DFT results

[LDA] YPd2P2 in P4/mmm: cell volume V (5 atoms) = 79.14 Å³
[GGA-PBEsol] tetragonal In6P3As2Sb in P-4m2: unit cell volume (Z = 1) = 333.2 Å³
[PET-MAD-S 1.6 (machine-learned potential)] tetragonal PbTlPt5 in P4/mmm: unit-cell volume = 129.7 Å³, number of atoms in the cell = 7
[rMS-RPBEl] MgTa2Sn in P4/mmm: unit cell volume = 75.17 Å³, number of formula units Z = 1, volume per atom = 18.79 Å³
[r²SCAN+D4] orthorhombic PSF3 in Pmn21: unit cell volume (Z = 2) = 184.3 Å³
[r²SCAN] cubic MoEuBa2O6 in Fm-3m: volume of the conventional unit cell = 617.6 Å³, number of formula units Z = 4
[CHGNet 0.3.0 (machine-learned potential)] half-Heusler IrMnSb in F-43m: unit cell volume (Z = 4) = 233.1 Å³, volume per atom = 19.43 Å³
[GGA-PBEsol] tetragonal Zn2Ru3Cr in P4/mmm: unit-cell volume (Z = 1) = 77.79 Å³
[optB88-vdW] rock-salt YbP: unit cell volume = 176.7 Å³, number of atoms in the cell = 8, volume per atom = 22.09 Å³
[r²SCAN] Cu2ZnGeTe4 in I-42m: volume of the conventional unit cell = 435.4 Å³, number of formula units Z = 2, volume per atom = 27.21 Å³
[GGA-PBE] hexagonal Mn2CaBaO6 in P-6m2: unit cell volume (10 atoms) = 130.5 Å³
[r²SCAN] TlAuP2 in R3m: volume of the conventional unit cell (hexagonal axes) = 288.1 Å³, number of formula units Z = 3, volume per atom = 24.01 Å³
[SevenNet-0 (machine-learned potential)] tetragonal Pb3Na in P4/mmm (remark: doubtful): volume of the unit cell (4 atoms) = 121.1 Å³
[MACE-MPA-0 (machine-learned potential)] monoclinic Cd2HgMgS4 in Cm: cell volume V (16 atoms) = 411.2 Å³
[HSE] triclinic MoPbSe4 in P-1: cell volume (Z = 2) = 315.2 Å³
[GGA-PBEsol] LiBaTlSb2 in I-4m2: unit-cell volume (10 atoms) = 299.6 Å³
[GGA-PBEsol] cubic Al2ScLa in Fm-3m: cell volume V = 360.2 Å³, number of atoms in the cell = 16
[r²SCAN] Pb3SSeTe in C2/m: unit cell volume = 725.3 Å³, number of atoms in the cell = 24
[GGA-PBEsol] tetragonal HfAg4Se2S2 in P-421m: cell volume = 420.1 Å³, number of atoms in the cell = 18
[N12] Pb2SO in Pmma: cell volume V (8 atoms) = 170.4 Å³, volume per atom = 21.29 Å³
[HSE] Mn3GeO8 in Cmmm: volume of the unit cell (Z = 2) = 219.6 Å³
[r²SCAN] rhombohedral SnBeF6 in R-3: unit cell volume (hexagonal axes, Z = 3) = 263.3 Å³
[r²SCAN+rVV10] tetragonal BiHgRe3Ti4 in I4mm: cell volume = 320.4 Å³, number of formula units Z = 2, volume per atom = 17.80 Å³
[HISS] HgSnSe in P3m1: unit cell volume = 87.30 Å³, number of atoms in the cell = 3, volume per atom = 29.10 Å³
[GGA-PBE] tetragonal Sn2ScKO6 in P4/mmm: unit cell volume (Z = 1) = 131.1 Å³
[TM] cubic Ga2Sr6O in Fm-3m: unit-cell volume = 1138 Å³, number of atoms in the cell = 36, volume per atom = 31.61 Å³
[r²SCAN+U] monoclinic Cr2Co3F15 in C2/c: unit-cell volume (Z = 4) = 948.0 Å³, volume per atom = 11.85 Å³
[GGA-PBEsol] ScCrInC in P-6m2: unit cell volume (Z = 2) = 117.8 Å³
[GGA-PBEsol] rhombohedral Li5HF4 in R-3m: cell volume V (hexagonal axes, Z = 3) = 241.4 Å³
[GGA-PBEsol] Au2InGaO4 in P-6m2: unit-cell volume = 211.9 Å³, number of formula units Z = 2
[r²SCAN] SrCaPdSi3 in Fmmm: volume of the unit cell (48 atoms) = 1056 Å³
[PET-OMat-S (machine-learned potential)] orthorhombic Cu2RhPt in Cmmm: cell volume V = 107.8 Å³, number of atoms in the cell = 8